Computed values

Task: estimate the PBEsol+DMFT result for Mo in Ibam.
Answer: linear specific heat coefficient γ 3.109 mJ/(mol K²)
In experiments on Mo (Im-3m), the Sommerfeld coefficient is 1.83 mJ/(mol K²).

Q: What does PBEsol+DMFT give for Cd₃Zn₃Co₂Mg₄ in R3̄m (superlattice with 2/2 periodicity)?
A: The linear specific heat coefficient γ is 30.00 mJ/(mol K²).

Q: What does PBEsol+DMFT give for AuV in P4/nmm (under 16 GPa)?
A: The linear specific heat coefficient γ is 13.444 mJ/(mol K²).

Q: What does PBEsol+DMFT give for CuNiCo in P4mm?
A: The linear specific heat coefficient γ is 57.33 mJ/(mol K²).

Task: estimate the PBEsol+DMFT result for Ni₃Pt in R3̄m.
Answer: linear specific heat coefficient γ 70.72 mJ/(mol K²)

Task: estimate the PBEsol+DMFT result for Ni₂YSi₂ in I4/mmm (-2% isotropic strain within the (110) plane).
Answer: linear specific heat coefficient γ 7.730 mJ/(mol K²)

Q: What does PBEsol+DMFT give for WTi₂Zr in P4/mmm?
A: The linear specific heat coefficient γ is 18.400 mJ/(mol K²).

Task: estimate the PBEsol+DMFT result for TaNi4P2 in P42/mnm.
Answer: linear specific heat coefficient γ 12.166 mJ/(mol K²)

Q: What does PBEsol+DMFT give for NiCuAsO in P4/nmm?
A: The linear specific heat coefficient γ is 11.272 mJ/(mol K²).

Q: What does PBEsol+DMFT give for the (110) surface of Ti4MoBi in C2/m (12.9 Å film)?
A: The linear specific heat coefficient γ is 16.176 mJ/(mol K²).

Task: estimate the PBEsol+DMFT result for Ni₃FeBa₂P₈ in P4̄m2.
Answer: linear specific heat coefficient γ 31.02 mJ/(mol K²)

Q: What does PBEsol+DMFT give for L12 TiCo3 in Pm-3m (-2.4% biaxial strain in the (110) plane)?
A: The linear specific heat coefficient γ is 22.140 mJ/(mol K²).

Q: What does PBEsol+DMFT give for LiNi3C in Pm-3m?
A: The linear specific heat coefficient γ is 29.030 mJ/(mol K²).

Task: estimate the PBEsol+DMFT result for VS₃ in Cmcm (remark: not the ground state).
Answer: linear specific heat coefficient γ 8.076 mJ/(mol K²)

Q: What does PBEsol+DMFT give for ordered Pd₃Al₀.₅In₀.₅ in Fm3̄m?
A: The linear specific heat coefficient γ is 5.584 mJ/(mol K²).

Q: What does PBEsol+DMFT give for NbTiGe in I4/mmm?
A: The linear specific heat coefficient γ is 4.647 mJ/(mol K²).